[r2SCAN meta-GGA] Al7Cu2Ba3 (space group R-3m, rhombohedral): n(Ba 5p) per atom summed over filled states = 5.9, barium 5p band centre (filled states only, Fermi level at zero) = -13.41 eV, n(Cu 3d) per atom summed over filled states = 9.7, copper 3d band centre (filled states only, Fermi level at zero) = -3.37 eV, n(Al 3p) per atom summed over filled states = 2.5, aluminum 3p band centre (filled states only, Fermi level at zero) = -2.48 eV
[MACE-MPA-0 (machine-learned potential)] Ga2Zn3Sr (space group P6/mmm, hexagonal), neutral Sr-site vacancy, relative to the pure elements, supercell of 36 atoms: defect formation energy = 1.9 eV
[WC] AgNi2Co3 (space group P4/mmm): computed band gap = 0.0 eV
[HSE06 hybrid DFT] (023) columbite-type SnO2 surface, top layer Sn0.25O0.5 (out of SnO2), then Sn0.75O1.5 (out of SnO2) and SnO2, from the bulk band edges: conduction band minimum below the vacuum level = 5.3 eV; vs observed: SnO2 (P42/mnm): surface electron affinity 4.9 eV